Calculated properties

PET-MAD-S 1.6 (machine-learned potential) predicts that Ga3AlAs3N (No. 160) has a volume of the unit cell (hexagonal axes) of 473.2 Å³ and a number of atoms in the cell of 24.